Simulation summary

HSEsol predicts that BaCdS2 (Pnma) has a unit cell volume of 420.2 Å³, a number of formula units Z of 4 and a volume per atom of 26.26 Å³.
r²SCAN predicts that FeCoGa (P63/mmc) has a unit-cell volume (6 atoms) of 72.75 Å³.
r²SCAN gives AgTaO2(SeO3) (Pbcm) a volume of the unit cell (Z = 4) of 457.9 Å³ and a volume per atom of 14.31 Å³.
r2SCAN+rVV10 gives Mg2HgZn2Se5 (Cm) a unit cell volume of 500.8 Å³, a number of formula units Z of 2 and a volume per atom of 25.04 Å³.
PET-OMat-S (machine-learned potential) predicts that B2 RuTi (Pm-3m) has a cell volume V of 29.24 Å³, a number of atoms in the cell of 2 and a volume per atom of 14.62 Å³.
LDA gives Mn2SnTiO6 (R3) a conventional cell volume (hexagonal axes, Z = 3) of 318.9 Å³.
PET-MAD-S 1.6 (machine-learned potential) gives InAl2GaBAs5 (Cm) a cell volume of 434.9 Å³ and a number of atoms in the cell of 20.
r2SCAN+rVV10 gives TlPdH2F8 (P-1) a volume of the unit cell (12 atoms) of 134.0 Å³.
r²SCAN predicts that MgRh2B2 (Fddd) has a cell volume V (40 atoms) of 534.0 Å³.
GGA-PBE gives BaSrNb2O6 (P4/mmm) a cell volume of 136.9 Å³ and a number of formula units Z of 1.
SevenNet-0 (machine-learned potential) predicts that NiCo3Si8 (Cmmm) has a unit cell volume of 311.6 Å³, a number of atoms in the cell of 24 and a volume per atom of 12.98 Å³.
GGA-PBEsol gives tetragonal SnTiO3 (P4mm) a unit-cell volume of 64.64 Å³ and a number of formula units Z of 1.
WC gives Ti4CN3 (P4/mmm) a unit-cell volume (Z = 1) of 75.90 Å³ and a volume per atom of 9.487 Å³.
GGA-PBEsol predicts that SrN (C2/m) has a unit cell volume (16 atoms) of 331.8 Å³ and a volume per atom of 20.74 Å³.
r²SCAN predicts that NbWAlC (P63mc) has a volume of the unit cell (8 atoms) of 110.5 Å³.
HSE06 gives NaBa3SbO6 (R-3c) a unit cell volume (hexagonal axes) of 1090 Å³ and a number of atoms in the cell of 66.